Q: What does r2SCAN give for La2Pt4AgP3 (space group P-4m2, no. 115)?
A: The CIE L* is 72, the CIE 1976 a* coordinate is 0.00, the CIE b* is -2 and the C* (CIELAB color) is 2.

Q: What does r2SCAN give for Ca3ZnGa3Ge2 (space group P-62m, no. 189)?
A: The CIE L* is 84, the CIE 1976 a* coordinate is -2, the CIE b* is 4 and the C* (CIELAB color) is 4.

Task: estimate the r2SCAN result for NpCoBeP2 (space group I-4m2, no. 119).
Answer: CIE L* 75, CIE 1976 a* coordinate 1, CIE b* 3 and C* (CIELAB color) 3

Task: estimate the r2SCAN result for GaHfTa2N2 (space group P63/mmc, no. 194).
Answer: CIE L* 81, CIE 1976 a* coordinate 2, CIE b* -4 and C* (CIELAB color) 4

Task: estimate the r2SCAN result for ScNi7 (space group Fm-3m).
Answer: CIE L* 82, CIE 1976 a* coordinate 2, CIE b* 12 and C* (CIELAB color) 12

Task: estimate the r2SCAN result for BaPd3Al5 (space group Cmcm, no. 63).
Answer: CIE L* 78, CIE 1976 a* coordinate 9, CIE b* 12 and C* (CIELAB color) 15

Q: What does r2SCAN give for ZrTiCu2 (space group P4/mmm)?
A: The CIE L* is 76, the CIE 1976 a* coordinate is 1, the CIE b* is 7 and the C* (CIELAB color) is 7.

Q: What does r2SCAN give for In2Sn5 (space group R-3m, no. 166)?
A: The CIE L* is 95, the CIE 1976 a* coordinate is -1, the CIE b* is -2 and the C* (CIELAB color) is 2.

Task: estimate the r2SCAN result for Y2ScPt2 (space group P4/mbm, no. 127).
Answer: CIE L* 79, CIE 1976 a* coordinate -2, CIE b* 12 and C* (CIELAB color) 12

Q: What does r2SCAN+rVV10 give for BiSn4Te2Se (space group P2/m, no. 10)?
A: The CIE L* is 89, the CIE 1976 a* coordinate is 2, the CIE b* is 0.00 and the C* (CIELAB color) is 2.

Q: What does r2SCAN give for La2RhCuAu (space group P21/m)?
A: The CIE L* is 77, the CIE 1976 a* coordinate is 1, the CIE b* is 2 and the C* (CIELAB color) is 3.

Q: What does r2SCAN give for Ru2GeAs (space group Pmc21, no. 26)?
A: The CIE L* is 75, the CIE 1976 a* coordinate is 1, the CIE b* is 2 and the C* (CIELAB color) is 2.